Computed values

r2SCAN+rVV10 run on MgCoSb2 (Pnma) finished: unit cell volume (Z = 4) = 322.6 Å³
RPBE run on K4Nb2S11 (Pca21) finished: cell volume (Z = 4) = 2090 Å³, volume per atom = 30.74 Å³